In$_{4}$Sb$_{3}$Se (No. 121) by DFT-r2SCAN -> plasma energy (a) 3.1 eV, plasma energy (c) 2.4 eV